DFT results

## ordered Hf0.5Zr2.5Zn2 (P4mm)
r²SCAN results
logarithmic mean energy of the phonons that couple: 12.7 meV
London penetration depth without defects in r2SCAN: 73 nm
coherence length without defects in r2SCAN: 2981 nm
product of λ and the phonons' mean square energy in r2SCAN: 93 meV²

## Ti4CrCuGe5 (I222)
PBEsol+DMFT at 600 K with a fixed double counting results
magnetic ions' share of the states at the poorer edge of the gap by DMFT, taken as 0 if there is no gap or a wide band sets it: 0.00 %

## Mg5RhPd5Pb (P4/mmm), (001)-oriented surface
r²SCAN results
work function: 3.95 eV

## GaAl2N3 (Cc), point defect Mg_Ga
HSE06 results
remark: further charges may be stable
transition level above valence band (0/-1): 0.64 eV
transition level below conduction band (0/-1): 3.93 eV

## LaBS3 (Pna21), at 600 K
r²SCAN results
lattice thermal conductivity within one 100 nm grain (a): 0.56 W/(m K)
lattice thermal conductivity within one 100 nm grain (b): 0.78 W/(m K)
lattice thermal conductivity within one 100 nm grain (c): 0.98 W/(m K)

## ordered SnAs0.75P0.25 (P4/mmm)
r²SCAN results
nearest neighbours (Sn–P): 2.78 Å
nearest neighbours (Sn–As): 2.84 Å

## Tl3NdTm2Se6 (C2/m)
r2SCAN+rVV10 results
volume: 28.6 Å³ per atom

## AlRu2B2 (P4/mbm)
HSE03 results
calculated band gap: 0.00 eV

## Mg4CdHgSe6 (P1)
HSE06 results
energy of formation: -1.12 eV per atom

## HfO2 (Pca21), Sc on Hf's site next to Ti on Hf's site
HSE06 results
remark: some electrons of Sc_Hf–Ti_Hf(-6) may be the host's own; Sc_Hf–Ti_Hf(-6) may not be converged; shallow levels aren't counted
lowest stable charge: -6 e

## beta-Ti3Au (Pm-3n)
r²SCAN results
net moment: 0.00 μB per atom

## ordered In0.25Ga0.75P0.5As0.5 (P3m1), 2 GPa
GFN1-xTB (tight binding) results
lowest optical phonon at the zone centre (negative if imaginary): 30.87 cm⁻¹

## lithium tellurate (C2/c)
G0W0 with spin-orbit coupling results
calculated band gap: 5.26 eV

## Ca4Pd3Ge (Pmm2)
r²SCAN results
permittivity at 633 nm (ε1): -1.7
permittivity at 633 nm (ε2): 12

## NiLa3O (Pm-3m)
r²SCAN results
energy of formation: -1.08 eV per atom

## inverse Heusler Mn2CoGe (F-43m), -2.25% biaxial strain in the (001) plane
PBEsol+DMFT results
largest lasting moment of a d shell in the paramagnet: 2.707 μB
largest instantaneous moment of a d shell: 3.048 μB

## Na2HfGeO5 (P2_1/c), spin polarisation off
r²SCAN results
volume: 14.3 Å³ per atom

## MgPtAu (Cm)
r²SCAN results
states at the Fermi level per eV per atom of its element (Pt 5d): 0.17
states at the Fermi level per eV per atom of its element (Au 5d): 0.061

## AuMg4 (I4/mmm)
HISS results
density of states within about 0.2 eV of the Fermi level: 0.296 states/eV per atom

## LaMg2 (P6/mmm)
r²SCAN results
plasma frequency: 3.74 eV
rms Fermi velocity: 4.36 ×10⁵ m/s
resistivity times mean free path: 16.2 ×10⁻¹⁶ Ω m²
lowest plasma frequency: 2.94 eV
highest plasma frequency: 4.97 eV
resistivity times mean free path along best axis: 9.78 ×10⁻¹⁶ Ω m²

## B3N3Cl6 (R3)
r2SCAN+rVV10 results
field gradient Vzz (B): 2.14 ×10²¹ V/m²
field gradient's asymmetry (B): 0.48
quadrupole coupling size (B): 2.10 MHz
highest NQR line (B): 1.09 MHz
field gradient Vzz (N): 10.6 ×10²¹ V/m²
field gradient's asymmetry (N): 0.51

## orthorhombic GaO2H(100) on top of trigonal SiO2(01-11)
r2SCAN+rVV10 results
work of separation: 0.978 J/m²
shortest distance across: 0.974 Å
interface dipole: -0.145 eV

## C14H8N6O4Pb (P2_12_12)
r2SCAN+rVV10 results
energy above hull: 237 meV/atom
cohesive energy: 5.35 eV/atom
density: 2.75 g/cm³
formation energy with spin-orbit coupling: -0.194 eV/atom

## CoRuF5 (C2/c)
r2SCAN+U results
electron mass (normal to the bc plane): 11 m_e

## USe2Cl (Cmcm)
r2SCAN+rVV10 results
net moment: 0.00 μB per atom

## K2EuGeSe5 (P2_1/c)
HSE06 results
calculated band gap: 1.87 eV
observed: band gap = 1.84 eV (monoclinic)

## ordered MgIn0.5Ga0.5 (P4/mmm)
r²SCAN results
mean Bader charge (Mg): 1.48 e
mean Bader charge (In): -1.24 e
mean Bader charge (Ga): -1.73 e

## GeNb3(PO4)6 (R3)
r²SCAN results
mean Bader basin volume (Ge): 5.7 Å³
mean Bader basin volume (Nb): 9.3 Å³
mean Bader basin volume (P): 2.7 Å³
mean Bader basin volume (O): 16.1 Å³

## ordered In0.25Ga0.25Al0.5Sb0.5As0.5 (P222), (2+2) SL
r²SCAN results
volume: 22.1 Å³ per atom

## SrAgGa2Al (I-4m2)
r²SCAN results
reflectance (450 nm): 57 %
reflectance (550 nm): 53 %
reflectance (633 nm): 47 %
reflectance (650 nm): 46 %

## SrAg4In2Al (R-3m)
r²SCAN results
width of hyperbolic range: 0.31 eV
mean interband ε2 from 800 to 2500 nm: 33

## aluminum phosphate (Cc)
r²SCAN results
shear modulus: 17 GPa
Young's modulus: 43 GPa
observed: AlPO4 (berlinite, P3121): shear modulus = 33 GPa (single crystal, 298 K, isotropic average)